Calculated properties

r2SCAN+rVV10 run on La6CoPt2Br3 [C2/m] finished: convex hull distance ΔE_hull = 1 meV/atom, cohesive energy (E_coh) = 5.20 eV/atom, N(EF) = 0.68 per eV per atom, bare electronic specific heat coefficient γ = 19.3 mJ/(mol K²), volumetric mass density = 7.14 g/cm3, formation energy with SOC = -1.265 eV/atom
PET-OMAD-S (machine-learned potential) run on CdB2GeO6 [R-3] finished: lowest q = 0 optical phonon frequency ν_opt (minus sign if imaginary) = 134.9 1/cm, coefficient of linear expansion at 300 K averaged over the three principal axes = 5.908 10⁻⁶/K, Grüneisen coefficient at a temperature of 300 K = 0.942, Cp(300 K) = 158.8 J/(mol K), entropy S at T = 298.15 K = 148.8 J/(mol K)
r2SCAN run on NiPd2Pt2 [I4/mmm] finished: convex hull distance ΔE_hull = 0.0 meV/atom, cohesive energy (E_coh) = 4.94 eV/atom, N(EF) = 0.83 per eV per atom, bare electronic specific heat coefficient γ = 9.75 mJ/(mol K²), volumetric mass density = 15.38 g/cm3, formation energy with SOC = -0.089 eV/atom
r2SCAN run on Mg6CuIn2 [P-62m] finished: convex hull distance ΔE_hull = 5 meV/atom, cohesive energy (E_coh) = 2.22 eV/atom, N(EF) = 0.38 per eV per atom, bare electronic specific heat coefficient γ = 8.10 mJ/(mol K²), volumetric mass density = 3.87 g/cm3
r2SCAN run on MgV2O6 [C2/m] finished: vibrational entropy S_vib at T = 50 K = 9.0 J/(mol K), vibrational entropy S_vib at T = 100 K = 37.8 J/(mol K), vibrational entropy S_vib at T = 200 K = 104.4 J/(mol K), vibrational entropy S_vib at T = 298 K = 162.0 J/(mol K), vibrational entropy S_vib at T = 600 K = 290.7 J/(mol K), vibrational entropy S_vib at T = 1000 K = 397.8 J/(mol K); vs experimental value: standard entropy 160.67 J/(mol K) (298 K)
r2SCAN+rVV10 run on Rh3Bi12Cl2 [Fddd] finished: convex hull distance ΔE_hull = 0.0 meV/atom, cohesive energy (E_coh) = 3.31 eV/atom, N(EF) = 0.08 per eV per atom, bare electronic specific heat coefficient γ = 3.4 mJ/(mol K²), volumetric mass density = 10.06 g/cm3, formation energy with SOC = -0.281 eV/atom
r2SCAN run on La2PdPt3Sb4 [P-4m2] finished: convex hull distance ΔE_hull = 13 meV/atom, cohesive energy (E_coh) = 4.91 eV/atom, N(EF) = 0.28 per eV per atom, bare electronic specific heat coefficient γ = 6.5 mJ/(mol K²), volumetric mass density = 10.51 g/cm3, formation energy with SOC = -0.966 eV/atom
r2SCAN+rVV10 run on amorphous La17.7Hf11.3Al8.7O62.3 (remark: a learned potential made the glass) finished: vibrational entropy at 300 K = 2.63 k_B per atom, ZPVE = 63.8 meV/atom
r2SCAN run on Y2Si [Pnma] finished: convex hull distance ΔE_hull = 55 meV/atom, cohesive energy (E_coh) = 4.94 eV/atom, N(EF) = 0.37 per eV per atom, bare electronic specific heat coefficient γ = 2.64 mJ/(mol K²), volumetric mass density = 4.46 g/cm3
r2SCAN+rVV10 run on SrAs2S4 [P1] finished: vibrational entropy S_vib at T = 50 K = 35.0 J/(mol K), vibrational entropy S_vib at T = 100 K = 89.6 J/(mol K), vibrational entropy S_vib at T = 200 K = 177.8 J/(mol K), vibrational entropy S_vib at T = 298 K = 239.4 J/(mol K), vibrational entropy S_vib at T = 600 K = 355.6 J/(mol K), vibrational entropy S_vib at T = 1000 K = 443.8 J/(mol K)
r2SCAN run on TiVSi [Pnma] finished: convex hull distance ΔE_hull = 0.0 meV/atom, cohesive energy (E_coh) = 5.39 eV/atom, N(EF) = 0.60 per eV per atom, bare electronic specific heat coefficient γ = 4.23 mJ/(mol K²), volumetric mass density = 4.91 g/cm3
PBEsol+DMFT run on NbPdGa [Fmm2] finished: Sommerfeld coefficient = 2.958 mJ/(mol K²)
r2SCAN run on PdSn4 alloyed with Co at 1 of 4 Pd positions and In at 5 of 16 Sn positions (remark: it fails the test of stability) finished: (V_compound − V_elements)/V_elements = -2.74 %, energy of formation ΔEf = -0.2055 eV/atom, signed distance to the convex hull of competing phases (negative if stable) = 0.0153 eV/atom
r2SCAN run on Zr2Ti4Au3N3 [C2/c] finished: convex hull distance ΔE_hull = 72 meV/atom, cohesive energy (E_coh) = 5.80 eV/atom, N(EF) = 0.52 per eV per atom, bare electronic specific heat coefficient γ = 14.6 mJ/(mol K²), volumetric mass density = 9.77 g/cm3, formation energy with SOC = -1.256 eV/atom
r2SCAN run on CaIrIn6 [P4/mmm] finished: convex hull distance ΔE_hull = 53 meV/atom, cohesive energy (E_coh) = 3.26 eV/atom, N(EF) = 0.36 per eV per atom, bare electronic specific heat coefficient γ = 6.88 mJ/(mol K²), volumetric mass density = 7.61 g/cm3, formation energy with SOC = -0.313 eV/atom
r2SCAN+U run on SrMn4O8 [R-3m] finished: convex hull distance ΔE_hull = 74 meV/atom, N(EF) = 0.34 per eV per atom, bare electronic specific heat coefficient γ = 10.4 mJ/(mol K²), volumetric mass density = 4.06 g/cm3
r2SCAN run on Y8MgNi2Al [Imm2] finished: convex hull distance ΔE_hull = 0.0 meV/atom, cohesive energy (E_coh) = 4.22 eV/atom, N(EF) = 0.91 per eV per atom, bare electronic specific heat coefficient γ = 25.9 mJ/(mol K²), volumetric mass density = 4.69 g/cm3
r2SCAN run on Y6ScIn2 [C2/m] finished: convex hull distance ΔE_hull = 62 meV/atom, cohesive energy (E_coh) = 4.00 eV/atom, N(EF) = 0.59 per eV per atom, bare electronic specific heat coefficient γ = 12.42 mJ/(mol K²), volumetric mass density = 5.07 g/cm3
r2SCAN run on trigonal YOF finished: vibrational entropy S_vib at T = 50 K = 2.4 J/(mol K), vibrational entropy S_vib at T = 100 K = 13.2 J/(mol K), vibrational entropy S_vib at T = 200 K = 39.9 J/(mol K), vibrational entropy S_vib at T = 298 K = 62.4 J/(mol K), vibrational entropy S_vib at T = 600 K = 109.5 J/(mol K), vibrational entropy S_vib at T = 1000 K = 146.4 J/(mol K)
r2SCAN run on Ti4MnRh [P4/mmm] finished: convex hull distance ΔE_hull = 59 meV/atom, cohesive energy (E_coh) = 4.90 eV/atom, N(EF) = 0.96 per eV per atom, bare electronic specific heat coefficient γ = 13.62 mJ/(mol K²), volumetric mass density = 6.44 g/cm3
r2SCAN+rVV10 run on amorphous GeAsSbS (atomic ratio Ge:As:Sb:S = 16:6:10:68) (remark: a learned potential made the glass) finished: vibrational entropy at 300 K = 3.94 k_B per atom, ZPVE = 39.8 meV/atom
r2SCAN+rVV10 run on Zr6OsCl15 [Im-3m] finished: convex hull distance ΔE_hull = 4 meV/atom, cohesive energy (E_coh) = 4.91 eV/atom, N(EF) = 0.40 per eV per atom, bare electronic specific heat coefficient γ = 20.9 mJ/(mol K²), volumetric mass density = 3.85 g/cm3, formation energy with SOC = -1.997 eV/atom
PET-OMAD-S (machine-learned potential) run on calcite-type MgCO3 finished: lowest q = 0 optical phonon frequency ν_opt (minus sign if imaginary) = 214.1 1/cm, coefficient of linear expansion at 300 K averaged over the three principal axes = 9.590 10⁻⁶/K, Grüneisen coefficient at a temperature of 300 K = 1.142, Cp(300 K) = 76.30 J/(mol K), entropy S at T = 298.15 K = 65.30 J/(mol K); vs experimental value: linear thermal expansion coefficient 11 10⁻⁶/K (calcite), Grüneisen parameter 1.35 (single crystal, 298 K, thermodynamic, with Hill average bulk modulus), heat capacity 75.52 J/(mol K) (298 K), standard entropy 65.7 J/(mol K) (magnesite, 298.15 K)
r2SCAN run on LaRuB4 [Pbam] finished: convex hull distance ΔE_hull = 95 meV/atom, cohesive energy (E_coh) = 6.35 eV/atom, N(EF) = 0.12 per eV per atom, bare electronic specific heat coefficient γ = 1.68 mJ/(mol K²), volumetric mass density = 7.03 g/cm3
r2SCAN run on VMoAl [P3m1] finished: cohesive energy (E_coh) = 4.89 eV/atom, N(EF) = 0.37 per eV per atom, bare electronic specific heat coefficient γ = 2.58 mJ/(mol K²), volumetric mass density = 6.59 g/cm3
r2SCAN run on Hf2Cu3Ga4 [Cmce] finished: convex hull distance ΔE_hull = 11 meV/atom, cohesive energy (E_coh) = 4.34 eV/atom, N(EF) = 0.30 per eV per atom, bare electronic specific heat coefficient γ = 6.39 mJ/(mol K²), volumetric mass density = 10.08 g/cm3, formation energy with SOC = -0.361 eV/atom
r2SCAN+rVV10 run on amorphous AsSe (atomic ratio As:Se = 12:88) (remark: a learned potential made the glass) finished: vibrational entropy at 300 K = 5.33 k_B per atom, ZPVE = 24.5 meV/atom
PBEsol+DMFT run on TaRh3 [P63/mmc] finished: Sommerfeld coefficient = 6.736 mJ/(mol K²)
r2SCAN run on Ti2Pd4Pt [C2/m] finished: convex hull distance ΔE_hull = 54 meV/atom, cohesive energy (E_coh) = 5.18 eV/atom, N(EF) = 0.43 per eV per atom, bare electronic specific heat coefficient γ = 7.07 mJ/(mol K²), volumetric mass density = 11.34 g/cm3, formation energy with SOC = -0.681 eV/atom
r2SCAN run on TiVFe [Amm2] finished: convex hull distance ΔE_hull = 35 meV/atom, cohesive energy (E_coh) = 4.79 eV/atom, N(EF) = 0.58 per eV per atom, bare electronic specific heat coefficient γ = 4.08 mJ/(mol K²), volumetric mass density = 6.26 g/cm3
r2SCAN run on PtAgAu4 [Cmmm] finished: convex hull distance ΔE_hull = 18 meV/atom, cohesive energy (E_coh) = 3.73 eV/atom, N(EF) = 0.26 per eV per atom, bare electronic specific heat coefficient γ = 3.72 mJ/(mol K²), volumetric mass density = 17.7 g/cm3, formation energy with SOC = -0.017 eV/atom
a learned potential, harmonic, on a structure that the potential relaxed and DFT didn't run on MgTi4N5 [Immm] finished: upper-to-lower edge frequency ratio of the lowest phonon band gap (machine-learning potential, 1 if no gap) = 1.09, zero-point energy from a machine-learned potential = 77.0 meV/atom, S_vib (298 K, MLIP) = 140 J/(mol K)